Computed values

DFT (r2SCAN) gives Ta2Cu in Fmmm a unit cell volume of 192.0 Å³ and a number of formula units Z of 4.

r2SCAN+U gives CrNbF6 in I4/mmm a unit cell volume (Z = 2) of 275.0 Å³ and a volume per atom of 17.19 Å³.

GFN1-xTB (tight binding) predicts that bronze-phase titanium(IV) oxide has a unit cell volume of 253.8 Å³ and a number of formula units Z of 8.

r2SCAN+rVV10 gives K4BeSb2 in R-3m a unit cell volume (hexagonal axes) of 834.1 Å³, a number of formula units Z of 3 and a volume per atom of 39.72 Å³.

hybrid DFT (HSE06) gives SrSF in C2/m a unit cell volume (Z = 4) of 238.7 Å³ and a volume per atom of 19.89 Å³.

r2SCAN+rVV10 gives Li3In3Sn5 in P-43m a unit cell volume (11 atoms) of 296.2 Å³.

DFT (r2SCAN) gives Ba2NiWO6 in Fm-3m a unit cell volume (40 atoms) of 525.6 Å³ and a volume per atom of 13.14 Å³.

vdW-DF3-opt2 gives Si15AsSe16S16 in P1 a unit cell volume of 2357 Å³ and a number of atoms in the cell of 96.

hybrid DFT (HSE06) gives Rb2NiPdF6 in I4/mmm a unit cell volume (20 atoms) of 322.0 Å³.

DFT (r2SCAN) gives ZrMnB4 in Pbam a unit cell volume (Z = 4) of 214.6 Å³ and a volume per atom of 8.940 Å³.

SCAN gives D022 tantalum trialuminide a unit cell volume of 123.8 Å³, a number of atoms in the cell of 8 and a volume per atom of 15.47 Å³.

DFT (r2SCAN) gives LaGaSn2 in P4/mmm a unit cell volume (4 atoms) of 103.2 Å³.

DFT (r2SCAN) gives Ca5In in C2/m a unit cell volume of 456.5 Å³ and a number of atoms in the cell of 12.

DFT-PBEsol predicts that RhPtRuAl3 in P4mm has a unit cell volume (Z = 1) of 80.83 Å³.

DFT-PBEsol gives ordered EuS0.5Te0.5 in Pmc2_1 a unit cell volume of 243.5 Å³, a number of atoms in the cell of 8 and a volume per atom of 30.44 Å³.

r2SCAN+D3(BJ) gives AsSeCl in P2_1/m a unit cell volume of 147.0 Å³ and a number of formula units Z of 2.

DFT-PBE predicts that cubic strontium titanium trioxide has a unit cell volume of 61.27 Å³ and a number of atoms in the cell of 5.

DFT-PBEsol gives Rb3La4BiTiTa4O21 in P2_1/m a unit cell volume (68 atoms) of 1112 Å³.

PET-OMat-S (machine-learned potential) gives Na2VF6 in C2/m a unit cell volume of 268.0 Å³ and a number of atoms in the cell of 18.

DFT (r2SCAN) predicts that Bi2SeS2 in Pnma has a unit cell volume of 542.0 Å³ and a number of formula units Z of 4.

DFT-PBEsol predicts that Pb4STe2Se in C2/m has a unit cell volume of 478.6 Å³ and a number of formula units Z of 2.

DFT (r2SCAN) gives Ag2Tl in Cm a unit cell volume of 253.6 Å³ and a number of formula units Z of 4.

DFT-PBEsol predicts that Ca6SiGeN2 in Fm-3m has a unit cell volume of 856.5 Å³ and a number of atoms in the cell of 40.

DFT (r2SCAN) gives Fe2Co3Al in Cmmm a unit cell volume (12 atoms) of 137.2 Å³.

MS2 gives Mg2Sb2O7 in C2/m a unit cell volume of 301.0 Å³, a number of atoms in the cell of 22 and a volume per atom of 13.68 Å³.

DFT-PBEsol gives Na2TaNO6 in R32 a unit cell volume (hexagonal axes, Z = 3) of 432.5 Å³ and a volume per atom of 14.42 Å³.

DFT (r2SCAN) predicts that Ra3Tc2O7 in I4/mmm has a unit cell volume (24 atoms) of 367.9 Å³.

DFT (r2SCAN) predicts that W2GeSi3 in Immm has a unit cell volume of 332.1 Å³ and a number of formula units Z of 4.

r2SCAN+U predicts that KCrF3 in I4/mcm has a unit cell volume of 293.4 Å³, a number of atoms in the cell of 20 and a volume per atom of 14.67 Å³.

MACE-MPA-0 (machine-learned potential) predicts that olivine lithium iron(II) arsenate has a unit cell volume of 331.0 Å³, a number of atoms in the cell of 28 and a volume per atom of 11.82 Å³.

PBEsol+D3(BJ) gives silicon(IV) oxide in Cc a unit cell volume (24 atoms) of 314.2 Å³ and a volume per atom of 13.09 Å³.

r2SCAN+rVV10 gives RbSiF5 in R3m a unit cell volume (hexagonal axes, Z = 6) of 745.1 Å³.